DFT results

crystal & symmetry & case & functional & remark & result & experiment \\
\hline
orthorhombic Rb₂P₃(111) covered by fcc copper(111) & - & - & r2SCAN+rVV10 with HSE06 band edges & this method failed a lab check: a barrier's change between two metals on one substrate & electron barrier 0.869 eV; hole barrier 0.487 eV & - \\
Mg2RhIrSn4 & Amm2 & - & r²SCAN & - & plasma frequency 4.13 eV; rms Fermi velocity 6.62 ×10⁵ m/s; resistivity times mean free path 20.6 ×10⁻¹⁶ Ω m²; lowest plasma frequency 3.52 eV; highest plasma frequency 4.50 eV; resistivity times mean free path along best axis 16.6 ×10⁻¹⁶ Ω m² & - \\
tetragonal NaPa(AsO₄)₂ & I4̄m2, no. 119 & - & HSE & - & computed band gap 4.7 eV & - \\
tetragonal ordered SrAg₂In₀.₅Ga₁.₅ & P4̄m2, no. 115 & - & r²SCAN & - & nearest neighbours (Ag–Ga) 2.60 Å; nearest neighbours (Ag–In) 2.78 Å; nearest neighbours (Sr–Ag) 3.43 Å & - \\
triclinic Na₂UW₂O₁₀ & P1̄, no. 2 & - & r²SCAN & - & elastic constant (C24) 1.5 GPa; elastic constant (C25) 10.2 GPa; elastic constant (C26) 37.9 GPa; elastic constant (C34) -4.0 GPa; elastic constant (C35) 11.8 GPa; elastic constant (C36) 8.6 GPa & - \\
β-Lu₂Si₂O₇ & - & O 1s core-level photoemission & HSE & - & binding energy from the valence band top 527.14 eV & - \\
monoclinic CaMg₁₅Si₈ & Pm, no. 6 & - & r²SCAN & - & net moment 0.0 μB/atom & - \\
PbHg2ZnTe2S2 & Pmm2 & - & PET-MAD-S 1.6+D3(BJ) (machine-learned potential) & - & energy of formation -0.3 eV/atom & - \\
tetragonal TiNi₄ (110) & I4/m, no. 87 & slab thickness = 7.9 Å & HSE & doubtful: it includes the strain energy of another functional's geometry & surface energy 2.3 J/m2 & - \\
tetragonal SrPaMo₂O₈ & I4̄, no. 82 & - & HSE & - & computed least direct gap 1.42 eV & - \\
trigonal Mg₃Be₂SiON₄ & P3m1, no. 156 & - & r²SCAN & - & energy of formation -1.5 eV/atom & - \\
KMgPO4·6H2O & Pmn21 & - & r2SCAN+rVV10 & - & energy of formation -1.6 eV/atom & formation enthalpy = -3724.3 kJ/mol for KMgPO4(H2O)6 (298 K) \\
orthorhombic MnV₂SbO₈ & Cmmm, no. 65 & - & r2SCAN+U & - & electrons per atom (filled shells, Mn 3d) 4.9; band centre from the valence band top (filled shells, Mn 3d) -4.25 eV; electrons per atom (filled shells, V 3d) 2.9; band centre from the valence band top (filled shells, V 3d) -3.51 eV; electrons per atom (filled shells, Sb 5s) 0.6; band centre from the valence band top (filled shells, Sb 5s) -9.48 eV & - \\
cubic Mg₆TiO₈ & Fm3̄m, no. 225 & - & GGA-PBEsol & - & lowest optical phonon at the zone centre (negative if imaginary) 189.9 cm⁻¹; mean electronic relative permittivity 3.575; mean lattice thermal conductivity at 300 K 11.84 W/(m K); mean lattice thermal conductivity at 300 K with a single isotope of each element 12.07 W/(m K); long-wavelength refractive index (mean over directions) 1.891; birefringence (extraordinary less ordinary index) 0.000 & - \\
monoclinic LuRuGa₂ & P2₁/m, no. 11 & - & r²SCAN & - & interband ε2 (0.5 eV) 40; interband ε2 (0.75 eV) 36; interband ε2 (1 eV) 33; interband ε2 (1.25 eV) 26; interband ε2 (1.5 eV) 24; interband ε2 (2 eV) 20 & - \\
monoclinic RbBa₂PuO₆ & P2₁/c, no. 14 & - & r2SCAN+U & - & magnetisation 0.063 T & - \\
cubic GeTe (311) & - & terminated by a half layer of Ge, with Te beneath & r2SCAN+rVV10 & - & tensile surface stress averaged over directions -0.4 N/m & - \\
tetragonal CuAuAl₂Te₄ & I4̄, no. 82 & - & r2SCAN+rVV10 shifted to the HSE06 gap & - & refractive index at 589 nm (across c) 3.46; refractive index at 589 nm (along c) 3.43 & - \\
orthorhombic CaPbTi₂O₆ & Amm2, no. 38 & - & r²SCAN & - & field gradient Vzz (Ti) 3.43 ×10²¹ V/m²; field gradient's asymmetry (Ti) 0.11; quadrupole coupling size (Ti) 20.5 MHz; highest NQR line (Ti) 4.38 MHz & - \\
HfZrSi2As2 & P4mm & - & GGA-PBEsol & doubtful & density of states within about 0.2 eV of the Fermi level 0.321 states/eV per atom & - \\
monoclinic AgSc₂O₂(PO₄) & P2₁, no. 4 & - & r2SCAN+rVV10 & - & volume 12 Å³/atom & - \\
bulk Janus 2H-MoSeS & - & - & r²SCAN & - & band edge's slope at 300 K (conduction edge at a fixed lattice) -0.17 meV/K; band edge's zero point shift (conduction edge at a fixed lattice) -30 meV; band edge's shift at 300 K (conduction edge at a fixed lattice) -62 meV & - \\
orthorhombic YMgAlSe₄ & Imma, no. 74 & Mg-site Sc, at the allowed chemical potentials that minimize its formation energy & r2SCAN+rVV10 with HSE06 band edges & Its formation energy is below zero at every Fermi level, so either the crystal takes up this defect in bulk, or a competing phase that would limit it isn't listed & formation energy with Fermi level at valence band top (charge +1) -1.69 eV; formation energy with Fermi level at valence band top (charge 0) -0.31 eV & - \\
Ba2Ca2Mg15 & R-3m & - & r²SCAN & - & elastic constant (C11) 58.0 GPa; elastic constant (C12) 17.3 GPa; elastic constant (C13) 13.8 GPa; elastic constant (C33) 57.6 GPa; elastic constant (C44) 17.4 GPa; elastic constant (C14) -2.7 GPa & - \\
monoclinic Fr₂UF₇ & C2/c, no. 15 & - & r2SCAN+U & - & energy above hull 0.0 meV/atom; density 7.06 g/cm³ & - \\
tetragonal BiGaO₂S & P4mm, no. 99 & - & r2SCAN shifted to the HSE06 gap & - & computed onset above band gap 1.30 eV; onset of direct absorption at 10 per μm 4.23 eV; direct absorption at 589 nm 0.00 per μm; efficiency of an ideal solar cell 0.5 μm thick by direct absorption 0.5 % & - \\
Zn2WO4 & C2/c & interstitial W & DD-RSH-CAM & - & transition level above valence band (+3/+2) 0.34 eV; transition level below conduction band (+3/+2) 1.78 eV & - \\
monoclinic MgCd₂Zn₃Te₆ & Cm, no. 8 & (010)-plane biaxial strain: -0.75% & r²SCAN & - & hole mass (harmonic mean over directions) 0.286 m_e; energy relative to the unstrained cell 0.991 meV/atom; mean in-plane stress, positive in tension -0.609 GPa & - \\
tetragonal LaAuOSe & P4bm, no. 100 & - & r²SCAN & - & electron mass (in the ab plane) 0.40 m_e; electron mass (along c) 0.35 m_e & - \\
tetragonal Fr₃WF₇ & P4/mbm, no. 127 & - & r2SCAN+U & - & computed band gap 2.4 eV & - \\
NaTa0.25Sb0.75O3/AgNbO3 on NdGaO3(001) & - & - & a dielectric-dependent hybrid with spin–orbit coupling & this method failed a lab check: barrier for electrons & electron barrier from the first layer into the second -0.784 eV & - \\
orthorhombic CsPbNpCl₆ & Imma, no. 74 & - & r2SCAN+U & - & mean Bader basin volume (Cs) 44.0 Å³; mean Bader basin volume (Pb) 24.8 Å³; mean Bader basin volume (Np) 21.2 Å³; mean Bader basin volume (Cl) 36.9 Å³ & - \\